compound	symmetry	system	method	remark	result	observed
SiC(01-13) surface	P-3m1	-	DFT (r2SCAN)	-	work function 5.27 eV	SiC (phase not stated): work function 3.5 eV (thermionic emission)
TaRhAuZn	I-4m2	-	PET-OMat-S (machine-learned potential)	-	elastic constant C44 49.58 GPa; Poisson's ratio (Hill average) 0.391	-
Pd2Cu2Au5	P-1	-	DFT (r2SCAN)	-	formation energy -0.08 eV per atom	-
Na2CaMnP2O8	P-3m1	-	HLE16	doubtful	hole mass (harmonic mean over directions) 2.385 m_e	-
Sr4Se3S	P4/mmm	Br on Se's site, site 1c at 0.5 0.5 0, in the growth that favours it most	r2SCAN+rVV10 with HSE06 band edges	-	formation energy with Fermi level in mid gap -1.42 eV	-
Ti2NiGa	P4/mmm	-	MACE-MPA-0 (machine-learned potential)	-	shear modulus (Hill average) 49.03 GPa; Young's modulus (Hill average) 130.7 GPa; elastic constant C11 171.5 GPa; elastic constant C12 94.35 GPa; elastic constant C13 117.2 GPa; elastic constant C33 179.5 GPa	-
CaMn2F6	P42/mnm	temperature: 300 K	r2SCAN+U	-	lattice thermal conductivity within one 100 nm grain (a) 3.5 W/(m K); lattice thermal conductivity within one 100 nm grain (b) 3.5 W/(m K); lattice thermal conductivity within one 100 nm grain (c) 4.7 W/(m K)	-
Ta2Nb	P4/nmm	-	PET-OMat-S (machine-learned potential)	-	formation energy 0.00 eV per atom	-
BaZn(SeO4)2	R-3	-	DFT (r2SCAN)	-	formation energy -1.43 eV per atom	-
YCuW2O8	P-1	-	DFT (r2SCAN)	-	field gradient Vzz (Y) 7.41 ×10²¹ V/m²; field gradient's asymmetry (Y) 0.73; field gradient Vzz (Cu) -8.66 ×10²¹ V/m²; field gradient's asymmetry (Cu) 0.38; quadrupole coupling size (Cu) 46.1 MHz; highest NQR line (Cu) 23.6 MHz	-
C3H10Cl2N2	P21/c	-	r2SCAN+rVV10	-	electron mass (at 3° from a) 1.6 m_e; electron mass (along b) 11 m_e; electron mass (at 3° from the normal to the ab plane) 19 m_e	-
C2H10N12O	P-1	-	r2SCAN+rVV10	-	hole mass (at 2° from a) 3.7 m_e; hole mass (at 15° from the normal to the ab plane) 8.9 m_e	-